First-principles data

vdW-DF-cx run on SnSi7C2 in Cm, no. 8 finished: DOS near EF (about ±0.4 eV) = 0.074 states/eV per atom
WC run on MgAuCu2 in I4/mmm, no. 139, Pd atom occupying an Au lattice site, 11.1% Pd finished: DOS near EF (about ±0.4 eV) = 0.299 states/eV per atom
HSE06 run on Nb3Ru4Cu in I4/mmm finished: DOS near EF (about ±0.4 eV) = 0.248 states/eV per atom
r2SCAN run on BaSrMgIn in F-43m, Zn substituting for Mg, 1 in 8 finished: DOS near EF (about ±0.4 eV) = 0.748 states/eV per atom
TM run on Ca2Pd4InSn in P-3m1, no. 164 finished: DOS near EF (about ±0.4 eV) = 0.477 states/eV per atom
r2SCAN+D3(BJ)-ATM run on SrAg2GaSn in C2, no. 5 finished: DOS near EF (about ±0.4 eV) = 0.389 states/eV per atom
LDA run on Sc4CdGa11 in P4/mmm, no. 123, middle pair finished: DOS near EF (about ±0.4 eV) = 0.362 states/eV per atom
PBEsol run on RuIr6Ga in P4/mmm, no. 123, Zn atom occupying a Ga lattice site, 1 in 4 finished: DOS near EF (about ±0.4 eV) = 0.718 states/eV per atom
PBEsol+SOC run on Ta2TiGe3C6 in P3m1, no. 156 finished: DOS near EF (about ±0.4 eV) = 0.301 states/eV per atom
r2SCAN run on Ta2TiO6 in C2/m, no. 12, C2/m order with 67% unlike pairs finished: DOS near EF (about ±0.4 eV) = 0.370 states/eV per atom, degree of spin polarisation around EF = 38.59 %, maximum atom-resolved spin moment = 1.040 μ_B
r2SCAN+D3(BJ) run on La6Ge2AsTe3 in P-1, no. 2 finished: DOS near EF (about ±0.4 eV) = 0.262 states/eV per atom
HSE06 run on CaRuFeSi2 in I-4m2, no. 119, neutral Si vacancy, 25-atom cell (remark: doubtful: the cells may be in different spin or electronic states, so their differences needn't come from the stated change) finished: DOS near EF (about ±0.4 eV) = 0.372 states/eV per atom
vdW-DF3-opt1 run on SrRu2GeAs in Cm, no. 8 finished: DOS near EF (about ±0.4 eV) = 0.482 states/eV per atom
HSE12s run on Y2ScRh3Ni3In3 in Imm2, no. 44, +0.5% biaxial strain in the (010) plane finished: DOS near EF (about ±0.4 eV) = 0.446 states/eV per atom, energy relative to the unstrained structure = 0.667 meV atom⁻¹, half-trace of the in-plane stress tensor (compression negative) = 1.171 GPa
SOGGA run on Pd3Au4AgSn8 in P-3m1, no. 164, neutral Ag on the Au site (next to 2 Pd and 6 Sn), 48-atom cell finished: DOS near EF (about ±0.4 eV) = 0.375 states/eV per atom
OFR2 run on NbMoAl6 in Cmmm finished: DOS near EF (about ±0.4 eV) = 0.352 states/eV per atom
r2SCAN run on Nb2Mn3Rh in P63/mmc, no. 194 finished: DOS near EF (about ±0.4 eV) = 1.008 states/eV per atom
HSE06 run on L12 Pt3In in Pm-3m, no. 221, Sn atom occupying a Pt lattice site, 1 in 24 finished: DOS near EF (about ±0.4 eV) = 0.406 states/eV per atom
LAK run on Rh3Pt13 in Amm2, no. 38, neutral Pt vacancy (site 2 of 7), 32-atom cell finished: DOS near EF (about ±0.4 eV) = 1.483 states/eV per atom
PBEsol run on Ti8Ni2AgPd in I4/mmm, no. 139 finished: DOS near EF (about ±0.4 eV) = 0.791 states/eV per atom, G_Hill = 58.69 GPa, isotropic Young's modulus in the Voigt–Reuss–Hill (VRH) scheme = 155.4 GPa, Γ-point frequency of the computational cell's topmost phonon branch = 317.9 cm-1, ΔH_mix relative to Ti4NiPd (P4/mmm) and Ti4NiAg (P4/mmm) = 9.246 meV atom⁻¹, Poisson's ratio from the Hill-averaged bulk and shear moduli = 0.324
r2SCAN run on Hf5Ge3 in P63/mcm, no. 193, -0.5% biaxial strain in the (0001) plane finished: DOS near EF (about ±0.4 eV) = 0.458 states/eV per atom, energy relative to the unstrained structure = 1.197 meV atom⁻¹, half-trace of the in-plane stress tensor (compression negative) = -1.870 GPa
r2SCAN+D3(BJ)-ATM+SOC run on ZrSe in Pnma, on the lattice of TiSe finished: DOS near EF (about ±0.4 eV) = 0.328 states/eV per atom
LDA run on SbTeSe4 in P2/m, no. 10 finished: DOS near EF (about ±0.4 eV) = 0.356 states/eV per atom
r2SCAN+SOC run on Zr3N2S in P63/mmc, no. 194, Br atom occupying a S lattice site, 1 in 6 finished: DOS near EF (about ±0.4 eV) = 0.288 states/eV per atom
HSE12s run on HfWRuC in P-6m2, Cr substituting for W, 1 in 8 finished: DOS near EF (about ±0.4 eV) = 0.443 states/eV per atom
HSE06 run on NbTi3O8 in Pmm2, neutral Nb-on-Ti antisite (site 3 of 3), 24-atom cell finished: DOS near EF (about ±0.4 eV) = 0.289 states/eV per atom
rSCAN run on TiMoN2 in P63/mmc, no. 194 finished: DOS near EF (about ±0.4 eV) = 0.416 states/eV per atom
r2SCAN run on Ba3SrCu4Sb4 in C2/m, no. 12 finished: DOS near EF (about ±0.4 eV) = 0.169 states/eV per atom, Γ-point frequency of the computational cell's topmost phonon branch = 170.7 cm-1, ΔH_mix relative to BaCuSb (P63/mmc) and SrCuSb (P63/mmc) = 4.855 meV atom⁻¹
LDA run on Sc2Co3Si in P63/mmc, no. 194, In atom occupying a Si lattice site, 1 in 6 finished: DOS near EF (about ±0.4 eV) = 1.029 states/eV per atom
HISS run on La2Pd4As3P in P-4m2, no. 115, Au atom occupying a Pd lattice site (site 1 of 3), 1 in 16 finished: DOS near EF (about ±0.4 eV) = 0.253 states/eV per atom
r2SCAN+rVV10 run on CuSn3O4 in P4mm, no. 99, -2% biaxial strain in the (001) plane finished: DOS near EF (about ±0.4 eV) = 0.161 states/eV per atom, energy relative to the unstrained structure = 10.18 meV atom⁻¹, half-trace of the in-plane stress tensor (compression negative) = -4.922 GPa
HSE06 run on AgMnBi in P4/nmm finished: DOS near EF (about ±0.4 eV) = 0.161 states/eV per atom, maximum atom-resolved spin moment = 4.356 μ_B